1. AlLiPI [R3m]: PBE unit cell volume (hexagonal axes, Z = 3) 337.4 Å³
2. Ge₃Si [P-6m2]: PET-MAD-S 1.6 (machine-learned potential) cell volume V 177.3 Å³, number of formula units Z 2, volume per atom 22.16 Å³
3. Y₃C [R-3m]: r²SCAN unit cell volume (hexagonal axes) 312.7 Å³, number of formula units Z 3
4. full-Heusler SnHfNi₂ [Fm-3m]: HSEsol unit cell volume 235.0 Å³, number of formula units Z 4, volume per atom 14.69 Å³
5. zincblende indium phosphide: LDA conventional cell volume 197.8 Å³, number of atoms in the cell 8, volume per atom 24.72 Å³
6. W₅Mo [Cmmm]: MACE-MPA-0 (machine-learned potential) unit cell volume 191.5 Å³, number of formula units Z 2, volume per atom 15.96 Å³
7. gallium(II) sulfide [P-6m2]: LDA cell volume V 164.4 Å³, number of atoms in the cell 8
8. InCu₂BS₄ [I-4]: r²SCAN unit cell volume (Z = 2) 278.9 Å³
9. Zn2P2Se6 [R-3]: r2SCAN+rVV10 unit cell volume (hexagonal axes, Z = 3) 683.1 Å³
10. cobalt hexafluorosilicate [R-3]: r2SCAN+U unit cell volume (hexagonal axes, Z = 3) 267.4 Å³
11. Co2TiIn [P4/mmm]: r²SCAN unit cell volume 57.00 Å³, number of atoms in the cell 4
12. ZrHf₃S₈ [P2/m]: rev-vdW-DF2 conventional cell volume 259.7 Å³, number of formula units Z 1
13. AuAgNa₂S₂ [P-6m2]: MACE-MPA-0 (machine-learned potential) unit cell volume 131.6 Å³, number of formula units Z 1
14. BiPtSc [F-43m]: LDA volume of the unit cell 260.0 Å³, number of formula units Z 4
15. AlGa₄N₅ [Cmc2₁]: r2SCAN+rVV10 volume of the unit cell 444.4 Å³, number of atoms in the cell 40, volume per atom 11.11 Å³
16. HgBa [Pm-3m]: PBEsol cell volume (Z = 1) 68.09 Å³